First-principles data

Q: What does PBEsol give for GaIr3Y2 (space group R-3m)?
A: The lowest Γ-point phonon frequency excluding acoustic modes (imaginary reported as negative) is 55.33 cm^-1, the ρph(300 K) in the ab plane is 49.50 micro-ohm cm, the phonon-induced electrical resistivity in the c direction at room temperature is 21.73 micro-ohm cm, the dimensionless electron–phonon coupling λel-ph is 0.455 and the 300 K electron mean free path is 4.626 nm.

Q: What does r²SCAN give for Fe3OPd (space group Pm-3m)?
A: The lowest Γ-point phonon frequency excluding acoustic modes (imaginary reported as negative) is 97.14 cm^-1.

Task: estimate the HSE06 result for HfN2Zn (space group R-3m).
Answer: lowest Γ-point phonon frequency excluding acoustic modes (imaginary reported as negative) 61.18 cm^-1

Q: What does PBEsol0 give for GeO8Sn2Zr (space group I-4)?
A: The lowest Γ-point phonon frequency excluding acoustic modes (imaginary reported as negative) is 65.38 cm^-1.

Task: estimate the rVV10 result for Zr3S2Se3Te (space group Cm).
Answer: lowest Γ-point phonon frequency excluding acoustic modes (imaginary reported as negative) 51.38 cm^-1

Q: What does r²SCAN give for Hf2NZn (space group P63/mmc) (at 4.5 GPa)?
A: The lowest Γ-point phonon frequency excluding acoustic modes (imaginary reported as negative) is 49.93 cm^-1.

Q: What does PBEsol give for MgPb2ZnSe4 (space group P-42m) (on the lattice of MgCd2ZnSe4)?
A: The lowest Γ-point phonon frequency excluding acoustic modes (imaginary reported as negative) is -48.68 cm^-1.

Q: What does SevenNet-l3i5 (machine-learned potential) give for CoGaMn2 (space group F-43m) (+2.4% (001) biaxial strain)?
A: The lowest Γ-point phonon frequency excluding acoustic modes (imaginary reported as negative) is -26.80 cm^-1.

Task: estimate the PBEsol result for As4BeSi2Zn (space group I-42m).
Answer: lowest Γ-point phonon frequency excluding acoustic modes (imaginary reported as negative) 89.54 cm^-1, average lattice thermal conductivity at room temperature 35.55 W/m·K, 300 K lattice thermal conductivity (LTC) transverse to the c axis 37.35 W/m·K, c-axis phonon thermal conductivity κph at room temperature 31.96 W/m·K and mean phonon thermal conductivity κph at room temperature, excluding phonon-isotope scattering 37.28 W/m·K

Q: What does HISS give for Mn2N (space group P63/mmc) (at 6 GPa)?
A: The lowest Γ-point phonon frequency excluding acoustic modes (imaginary reported as negative) is 150.1 cm^-1.

Task: estimate the PET-OMAD-S (machine-learned potential) result for MoSiTi (space group Pnma).
Answer: lowest Γ-point phonon frequency excluding acoustic modes (imaginary reported as negative) 137.9 cm^-1

Q: What does PBEsol give for As2Cu3Y (space group P-3m1) (at the lattice parameters of YCu3P2)?
A: The lowest Γ-point phonon frequency excluding acoustic modes (imaginary reported as negative) is 114.2 cm^-1.

Q: What does PBEsol give for MnNiPtSc (space group F-43m) (at the lattice parameters of ScMnRhPt)?
A: The lowest Γ-point phonon frequency excluding acoustic modes (imaginary reported as negative) is 88.14 cm^-1.

Task: estimate the EAM (force field) result for TaZr (space group P4/nmm).
Answer: lowest Γ-point phonon frequency excluding acoustic modes (imaginary reported as negative) 110.8 cm^-1

Q: What does PET-OMat-S (machine-learned potential) give for Au2GeTe4Zn (space group I-4)?
A: The lowest Γ-point phonon frequency excluding acoustic modes (imaginary reported as negative) is 20.13 cm^-1.

Task: estimate the PET-MAD-S 1.6 (machine-learned potential) result for AlAsGa3N3 (space group Pm).
Answer: lowest Γ-point phonon frequency excluding acoustic modes (imaginary reported as negative) 100.4 cm^-1